DFT (r2SCAN) run on LaNiBC (space group P4/nmm, No. 129) finished: conventional cell volume = 110.9 Å³, number of formula units Z = 2
PET-OMAD-S (machine-learned potential) run on BeO₂ (space group Pa3̄, No. 205) finished: conventional cell volume = 77.80 Å³, number of atoms in the cell = 12
PET-OMAD-S (machine-learned potential) run on MgCd₂ZnO₄ (space group Cm, No. 8) finished: conventional cell volume = 222.6 Å³, number of formula units Z = 2
PET-OMat-S (machine-learned potential) run on ScLaSi₂ (space group Amm2, No. 38) finished: conventional cell volume (Z = 2) = 178.8 Å³, volume per atom = 22.35 Å³